WHf3O8 in P1 by PBE → cell volume (Z = 1) 137.0 Å³